{"compound": "GaPt3Sr4", "space_group": "Pmm2", "method": "DFT-r2SCAN", "unscreened plasma frequency [eV]": 3.08, "square root of the mean-square Fermi velocity [×10⁵ m/s]": 5.28, "interconnect figure of merit ρλ [×10⁻¹⁶ Ω m²]": 29.6, "lowest plasma frequency ωp [eV]": 1.79, "largest principal plasma frequency [eV]": 3.86, "ρ × λ (best axis) [×10⁻¹⁶ Ω m²]": 19.6}
{"compound": "Ni15ZnGe4", "space_group": "P4/mmm", "method": "DFT-r2SCAN", "unscreened plasma frequency [eV]": 2.10, "square root of the mean-square Fermi velocity [×10⁵ m/s]": 1.83, "interconnect figure of merit ρλ [×10⁻¹⁶ Ω m²]": 25.0, "lowest plasma frequency ωp [eV]": 1.65, "largest principal plasma frequency [eV]": 2.30, "ρ × λ (best axis) [×10⁻¹⁶ Ω m²]": 20.6}
{"compound": "Au2Ca", "space_group": "Imma", "method": "DFT-r2SCAN", "unscreened plasma frequency [eV]": 5.22, "square root of the mean-square Fermi velocity [×10⁵ m/s]": 8.75, "interconnect figure of merit ρλ [×10⁻¹⁶ Ω m²]": 16.4, "lowest plasma frequency ωp [eV]": 4.50, "largest principal plasma frequency [eV]": 5.85, "ρ × λ (best axis) [×10⁻¹⁶ Ω m²]": 13.0}
{"compound": "Ag2Au2Ba", "space_group": "I4/mmm", "method": "DFT-r2SCAN", "unscreened plasma frequency [eV]": 4.59, "square root of the mean-square Fermi velocity [×10⁵ m/s]": 7.60, "interconnect figure of merit ρλ [×10⁻¹⁶ Ω m²]": 19.3, "lowest plasma frequency ωp [eV]": 4.40, "largest principal plasma frequency [eV]": 4.93, "ρ × λ (best axis) [×10⁻¹⁶ Ω m²]": 16.6}
{"compound": "Co2RuGa4", "space_group": "I4/mmm", "method": "DFT-r2SCAN", "unscreened plasma frequency [eV]": 3.77, "square root of the mean-square Fermi velocity [×10⁵ m/s]": 5.54, "interconnect figure of merit ρλ [×10⁻¹⁶ Ω m²]": 19.7, "lowest plasma frequency ωp [eV]": 3.53, "largest principal plasma frequency [eV]": 4.22, "ρ × λ (best axis) [×10⁻¹⁶ Ω m²]": 15.8}
{"compound": "Hf3Rh2Zr", "space_group": "P4/mmm", "method": "DFT-r2SCAN", "unscreened plasma frequency [eV]": 4.13, "square root of the mean-square Fermi velocity [×10⁵ m/s]": 4.29, "interconnect figure of merit ρλ [×10⁻¹⁶ Ω m²]": 13.2, "lowest plasma frequency ωp [eV]": 2.99, "largest principal plasma frequency [eV]": 4.59, "ρ × λ (best axis) [×10⁻¹⁶ Ω m²]": 10.8}
{"compound": "AgCl4Sr", "space_group": "Pmmn", "method": "r²SCAN+rVV10", "unscreened plasma frequency [eV]": 2.29, "square root of the mean-square Fermi velocity [×10⁵ m/s]": 6.62, "interconnect figure of merit ρλ [×10⁻¹⁶ Ω m²]": 61.8, "lowest plasma frequency ωp [eV]": 0.22, "largest principal plasma frequency [eV]": 3.96, "ρ × λ (best axis) [×10⁻¹⁶ Ω m²]": 20.8}
{"compound": "La4MgMn3O12", "space_group": "P-1", "method": "r²SCAN+U", "unscreened plasma frequency [eV]": 1.79, "square root of the mean-square Fermi velocity [×10⁵ m/s]": 4.76, "interconnect figure of merit ρλ [×10⁻¹⁶ Ω m²]": 76.1, "lowest plasma frequency ωp [eV]": 1.44, "largest principal plasma frequency [eV]": 2.30, "ρ × λ (best axis) [×10⁻¹⁶ Ω m²]": 44.2}
{"compound": "Ag2Cu3Pd4", "space_group": "C2/m", "method": "DFT-r2SCAN", "unscreened plasma frequency [eV]": 5.57, "square root of the mean-square Fermi velocity [×10⁵ m/s]": 6.13, "interconnect figure of merit ρλ [×10⁻¹⁶ Ω m²]": 11.7, "lowest plasma frequency ωp [eV]": 5.26, "largest principal plasma frequency [eV]": 6.04, "ρ × λ (best axis) [×10⁻¹⁶ Ω m²]": 10.8}
{"compound": "PdPrSb2", "space_group": "P4/nmm", "method": "r²SCAN+rVV10", "unscreened plasma frequency [eV]": 3.87, "square root of the mean-square Fermi velocity [×10⁵ m/s]": 4.73, "interconnect figure of merit ρλ [×10⁻¹⁶ Ω m²]": 17.9, "lowest plasma frequency ωp [eV]": 2.34, "largest principal plasma frequency [eV]": 4.44, "ρ × λ (best axis) [×10⁻¹⁶ Ω m²]": 13.9}
{"compound": "FeIr4Mn3", "space_group": "Pmmm", "method": "DFT-r2SCAN", "unscreened plasma frequency [eV]": 4.48, "square root of the mean-square Fermi velocity [×10⁵ m/s]": 3.94, "interconnect figure of merit ρλ [×10⁻¹⁶ Ω m²]": 10.9, "lowest plasma frequency ωp [eV]": 3.95, "largest principal plasma frequency [eV]": 4.76, "ρ × λ (best axis) [×10⁻¹⁶ Ω m²]": 9.69}
{"compound": "Heusler Cu2InNd", "method": "DFT-r2SCAN", "unscreened plasma frequency [eV]": 4.43, "square root of the mean-square Fermi velocity [×10⁵ m/s]": 6.66, "interconnect figure of merit ρλ [×10⁻¹⁶ Ω m²]": 17.2}
{"compound": "Ti2Mo4Sn3C3", "space_group": "C2/c", "method": "DFT-r2SCAN", "unscreened plasma frequency [eV]": 3.18, "square root of the mean-square Fermi velocity [×10⁵ m/s]": 3.07, "interconnect figure of merit ρλ [×10⁻¹⁶ Ω m²]": 16.6, "lowest plasma frequency ωp [eV]": 2.62, "largest principal plasma frequency [eV]": 3.48, "ρ × λ (best axis) [×10⁻¹⁶ Ω m²]": 14.0}
{"compound": "Sc2Mg2Ni3", "space_group": "R-3m", "method": "DFT-r2SCAN", "unscreened plasma frequency [eV]": 4.12, "square root of the mean-square Fermi velocity [×10⁵ m/s]": 4.36, "interconnect figure of merit ρλ [×10⁻¹⁶ Ω m²]": 13.7, "lowest plasma frequency ωp [eV]": 3.54, "largest principal plasma frequency [eV]": 4.38, "ρ × λ (best axis) [×10⁻¹⁶ Ω m²]": 12.2}
{"compound": "AuMgPt", "space_group": "Cm", "method": "DFT-r2SCAN", "unscreened plasma frequency [eV]": 6.25, "square root of the mean-square Fermi velocity [×10⁵ m/s]": 10.3, "interconnect figure of merit ρλ [×10⁻¹⁶ Ω m²]": 13.4, "lowest plasma frequency ωp [eV]": 5.07, "largest principal plasma frequency [eV]": 7.32, "ρ × λ (best axis) [×10⁻¹⁶ Ω m²]": 9.91}
{"compound": "Ag2AuTe2", "space_group": "C2/m", "method": "r²SCAN+rVV10", "unscreened plasma frequency [eV]": 4.55, "square root of the mean-square Fermi velocity [×10⁵ m/s]": 8.00, "interconnect figure of merit ρλ [×10⁻¹⁶ Ω m²]": 20.6, "lowest plasma frequency ωp [eV]": 1.35, "largest principal plasma frequency [eV]": 5.68, "ρ × λ (best axis) [×10⁻¹⁶ Ω m²]": 14.3}
{"compound": "As3BaZn3", "space_group": "Pm-3n", "method": "DFT-r2SCAN", "unscreened plasma frequency [eV]": 3.57, "square root of the mean-square Fermi velocity [×10⁵ m/s]": 9.06, "interconnect figure of merit ρλ [×10⁻¹⁶ Ω m²]": 35.1}
{"compound": "CaCu3Ni4O12", "space_group": "Im-3", "method": "r²SCAN+U", "unscreened plasma frequency [eV]": 2.64, "square root of the mean-square Fermi velocity [×10⁵ m/s]": 3.67, "interconnect figure of merit ρλ [×10⁻¹⁶ Ω m²]": 27.0, "degree of transport spin polarisation [%]": 100}
{"compound": "ScNi2P2", "space_group": "P4/nmm", "method": "DFT-r2SCAN", "unscreened plasma frequency [eV]": 3.86, "square root of the mean-square Fermi velocity [×10⁵ m/s]": 4.78, "interconnect figure of merit ρλ [×10⁻¹⁶ Ω m²]": 16.5, "lowest plasma frequency ωp [eV]": 3.15, "largest principal plasma frequency [eV]": 4.17, "ρ × λ (best axis) [×10⁻¹⁶ Ω m²]": 13.8}
{"compound": "Fe4NbNi", "space_group": "F-43m", "method": "DFT-r2SCAN", "unscreened plasma frequency [eV]": 2.79, "square root of the mean-square Fermi velocity [×10⁵ m/s]": 2.79, "interconnect figure of merit ρλ [×10⁻¹⁶ Ω m²]": 22.6, "degree of transport spin polarisation [%]": 43}
{"compound": "IrLaO5", "space_group": "P-1", "method": "DFT-r2SCAN", "unscreened plasma frequency [eV]": 0.40, "square root of the mean-square Fermi velocity [×10⁵ m/s]": 0.88, "interconnect figure of merit ρλ [×10⁻¹⁶ Ω m²]": 313, "lowest plasma frequency ωp [eV]": 0.31, "largest principal plasma frequency [eV]": 0.47, "ρ × λ (best axis) [×10⁻¹⁶ Ω m²]": 268}
{"compound": "InRh2V", "space_group": "I4/mmm", "method": "DFT-r2SCAN", "unscreened plasma frequency [eV]": 3.70, "square root of the mean-square Fermi velocity [×10⁵ m/s]": 3.82, "interconnect figure of merit ρλ [×10⁻¹⁶ Ω m²]": 14.6, "lowest plasma frequency ωp [eV]": 2.63, "largest principal plasma frequency [eV]": 5.21, "ρ × λ (best axis) [×10⁻¹⁶ Ω m²]": 8.05}
{"compound": "AcOPRe", "space_group": "P4/nmm", "method": "DFT-r2SCAN", "unscreened plasma frequency [eV]": 3.66, "square root of the mean-square Fermi velocity [×10⁵ m/s]": 5.38, "interconnect figure of merit ρλ [×10⁻¹⁶ Ω m²]": 20.3, "lowest plasma frequency ωp [eV]": 0.28, "largest principal plasma frequency [eV]": 4.47, "ρ × λ (best axis) [×10⁻¹⁶ Ω m²]": 13.6}
{"compound": "Sr3MgPt3", "space_group": "Cmcm", "method": "DFT-r2SCAN", "unscreened plasma frequency [eV]": 3.19, "square root of the mean-square Fermi velocity [×10⁵ m/s]": 4.96, "interconnect figure of merit ρλ [×10⁻¹⁶ Ω m²]": 25.5, "lowest plasma frequency ωp [eV]": 2.85, "largest principal plasma frequency [eV]": 3.39, "ρ × λ (best axis) [×10⁻¹⁶ Ω m²]": 22.0}